Simulation summary

Calculations on BiLaRb₂S₄ [P2/m] with PBEsol yield a volume of the conventional unit cell of 230.9 Å³ and a number of formula units Z of 1.

With r2SCAN, we obtain for Pd₃H₂ [P3̄m1] a volume of the conventional unit cell of 50.15 Å³ and a number of atoms in the cell of 5.

Calculations on hafnium [P6₃/mmc] with r2SCAN yield a volume of the conventional unit cell (6 atoms) of 135.0 Å³ and a volume per atom of 22.50 Å³.

With HSE06, we obtain for SiN2 [Pa-3] a volume of the conventional unit cell of 86.31 Å³, a number of formula units Z of 4 and a volume per atom of 7.193 Å³.

With EAM (force field), we obtain for AgNiPt₄ [P4/mmm] a volume of the conventional unit cell of 86.42 Å³ and a number of formula units Z of 1.

With PBE+D3, we obtain for AlB₇N₈ [P6̄m2] a volume of the conventional unit cell of 162.0 Å³, a number of formula units Z of 1 and a volume per atom of 10.12 Å³.

Calculations on HgAt₂ [I4̄2d] with PBEsol yield a volume of the conventional unit cell (12 atoms) of 507.7 Å³.

Calculations on CoGdH₆ [R3̄m] with r2SCAN yield a volume of the conventional unit cell (hexagonal axes, Z = 3) of 180.7 Å³.

Calculations on PbPtRuTh₂ [Pmc2₁] with r2SCAN yield a volume of the conventional unit cell of 238.9 Å³ and a number of atoms in the cell of 10.

Calculations on In₅N₂P₂Sb [I4̄m2] with PBEsol yield a volume of the conventional unit cell of 449.9 Å³ and a number of formula units Z of 2.

Calculations on Sc₂₉S₃₅ [R3̄] with r2SCAN+rVV10 yield a volume of the conventional unit cell (hexagonal axes, 192 atoms) of 3690 Å³.

Calculations on GeSi₁₅ [P3m1] with CHGNet 0.3.0 (machine-learned potential) yield a volume of the conventional unit cell of 328.8 Å³ and a number of formula units Z of 1.

Calculations on CsLiMgS2 [I-4m2] with LDA yield a volume of the conventional unit cell (10 atoms) of 229.8 Å³.

With r2SCAN, we obtain for LaCo3Ni2 [P6/mmm] a volume of the conventional unit cell of 85.80 Å³ and a number of atoms in the cell of 6.

With PBEsol, we obtain for Cd₃BeS₂Te₂ [R3m] a volume of the conventional unit cell (hexagonal axes) of 628.4 Å³ and a number of atoms in the cell of 24.

Calculations on Pb₆SSe₂Te₃ [C2/m] with PET-OMat-S (machine-learned potential) yield a volume of the conventional unit cell of 771.1 Å³ and a number of formula units Z of 2.